First-principles data

Formula & Space group & Method & Result \\
\hline
lead fluorochloride (PbClF) & P4$_{2}$/mmc & HSE06 & cell volume 143.3 Å³; number of formula units Z 2 \\
TiWNbC$_{3}$ & P3m1 & PBEsol & cell volume (6 atoms) 78.55 Å³; volume per atom 13.09 Å³ \\
MnZrGe$_{2}$ & Pbam & r2SCAN & cell volume (Z = 12) 790.6 Å³ \\
zirconium sulfocarbide MAX phase & - & MACE-MPA-0 (machine-learned potential) & cell volume 124.1 Å³; number of formula units Z 2; volume per atom 15.51 Å³ \\